Computed values

Task: estimate the r2SCAN+rVV10 result for orthorhombic SrPoS3 in Pna2_1.
Answer: energy above hull 0.0 meV/atom, cohesive energy 3.75 eV/atom, density 4.89 g/cm³ and formation energy with spin-orbit coupling -0.951 eV/atom

Q: What does r²SCAN give for tetragonal CsY(BH4)4 in I4_1/a?
A: The energy above hull is 0.0 meV/atom, the cohesive energy is 3.42 eV/atom and the density is 1.75 g/cm³.

Task: estimate the r2SCAN+U+rVV10 result for monoclinic C6H12CaCoO12 in C2/c.
Answer: energy above hull 69 meV/atom and density 2.19 g/cm³

Task: estimate the r2SCAN+rVV10 result for orthorhombic TlMgBr3 in Pnma.
Answer: energy above hull 0.0 meV/atom, cohesive energy 3.15 eV/atom, density 5.53 g/cm³ and formation energy with spin-orbit coupling -1.386 eV/atom

Q: What does r²SCAN give for trigonal Cs2TcF6 in P-3m1?
A: The energy above hull is 0.0 meV/atom, the cohesive energy is 4.32 eV/atom and the density is 4.68 g/cm³.

Q: What does r²SCAN give for rhombohedral NaSr3RuO6 in R-3c?
A: The energy above hull is 0.0 meV/atom, the cohesive energy is 5.14 eV/atom and the density is 5.20 g/cm³.

Task: estimate the r2SCAN+rVV10 result for monoclinic C6H8N2S4 in P2_1/c.
Answer: energy above hull 248 meV/atom, cohesive energy 4.31 eV/atom and density 1.71 g/cm³

Q: What does r²SCAN give for trigonal Rb3KAg2H6 in P-3m1?
A: The energy above hull is 19 meV/atom, the cohesive energy is 2.07 eV/atom and the density is 3.11 g/cm³.

Task: estimate the r2SCAN+rVV10 result for orthorhombic Cs3CuCl5 in Ibam.
Answer: energy above hull 24 meV/atom, cohesive energy 3.29 eV/atom and density 3.55 g/cm³

Task: estimate the r2SCAN+U result for monoclinic Sr3CaCu2O6 in Cm.
Answer: energy above hull 11 meV/atom and density 5.20 g/cm³

Task: estimate the r²SCAN result for K2HgF6 in P-3m1.
Answer: energy above hull 0.0 meV/atom, cohesive energy 2.83 eV/atom, density 4.67 g/cm³ and formation energy with spin-orbit coupling -2.013 eV/atom

Q: What does r2SCAN+rVV10 give for monoclinic K2LiPaS4 in P2/m?
A: The energy above hull is 29 meV/atom, the cohesive energy is 4.53 eV/atom, the density is 3.73 g/cm³ and the formation energy with spin-orbit coupling is -1.709 eV/atom.

Q: What does r²SCAN give for monoclinic Na2CeCu2Se4 in C2/m?
A: The energy above hull is 6 meV/atom, the cohesive energy is 3.86 eV/atom and the density is 5.12 g/cm³.

Task: estimate the r2SCAN+rVV10 result for MgBeTe2 in I-42d.
Answer: energy above hull 38 meV/atom, cohesive energy 3.38 eV/atom, density 4.37 g/cm³ and formation energy with spin-orbit coupling -0.697 eV/atom

Q: What does r²SCAN give for orthorhombic Sr2LaCu2GaO7 in Ima2?
A: The energy above hull is 0.0 meV/atom, the cohesive energy is 5.26 eV/atom and the density is 5.91 g/cm³.

Q: What does r²SCAN give for Na4O(CO3) in P1?
A: The energy above hull is 50 meV/atom, the cohesive energy is 4.24 eV/atom and the density is 2.20 g/cm³.

Q: What does r²SCAN give for orthorhombic Ba3NbF10 in Cmcm?
A: The energy above hull is 0.0 meV/atom, the cohesive energy is 5.47 eV/atom and the density is 5.26 g/cm³.

Q: What does r²SCAN give for rhombohedral NaPaP2 in R-3m?
A: The energy above hull is 0.0 meV/atom, the cohesive energy is 4.59 eV/atom, the density is 5.39 g/cm³ and the formation energy with spin-orbit coupling is -1.055 eV/atom.

Q: What does r2SCAN+U give for cubic Fr2RbCrF6 in Fm-3m?
A: The energy above hull is 0.0 meV/atom, the density is 5.83 g/cm³ and the formation energy with spin-orbit coupling is -3.100 eV/atom.

When BaSnS2 (orthorhombic) is measured, the density is 4.586 g/cm³ (experimental).
Task: estimate the r2SCAN+rVV10 result for orthorhombic BaSnS2 in Pnma.
Answer: energy above hull 59 meV/atom, cohesive energy 4.43 eV/atom, density 4.46 g/cm³ and formation energy with spin-orbit coupling -1.467 eV/atom

Q: What does r2SCAN+U give for tetragonal ZrMoO4 in I4_1/amd?
A: The energy above hull is 46 meV/atom and the density is 6.60 g/cm³.

Q: What does r2SCAN+U give for tetragonal Cs3CoF5 in I4/mcm?
A: The energy above hull is 37 meV/atom and the density is 4.57 g/cm³.

In the lab, ZnGa2Se4 (tetragonal) shows a density of 5.13 g/cm³ (directly measured).
Q: What does r²SCAN give for ZnGa2Se4 in P-42m?
A: The energy above hull is 9 meV/atom, the cohesive energy is 3.23 eV/atom and the density is 5.14 g/cm³.

Task: estimate the r2SCAN+rVV10 result for rhombohedral RbNaLiAs in R3m.
Answer: energy above hull 56 meV/atom, cohesive energy 2.21 eV/atom and density 2.64 g/cm³